At the DFT-HSE06 level, In1 Ni1 Ti1 (space group P6_3/mmc) shows a formation energy from the elements of -0.26 eV per atom. At the AM05 level, Nb3 W5 (space group Pmm2) shows a formation energy from the elements of 0.07 eV per atom.